Computed values

Within DFT-HSE06, Be3AlN3 in P63/mmc is found to have a volume of the conventional unit cell of 99.96 Å³, a number of formula units Z of 2 and a volume per atom of 7.140 Å³.

Within HSE06+D3, Xe in Im-3m is found to have a unit cell volume of 145.7 Å³ and a number of atoms in the cell of 2.

La12Co6Bi in Im-3 was studied in DFT-r2SCAN, where its volume of the unit cell equals 1072 Å³ and its number of atoms in the cell equals 38.

K4Na2AsP in P-6m2 was studied in r2SCAN+rVV10, where its cell volume equals 245.6 Å³, its number of formula units Z equals 1 and its volume per atom equals 30.70 Å³.